First-principles data

With r2SCAN with HSE06 band edges, we obtain for a Cr dopant on a Cu site in stannite HgCu<sub>2</sub>GeS<sub>4</sub> (in the growth that favours it most) a formation energy with Fermi level in mid gap of 1.49 eV.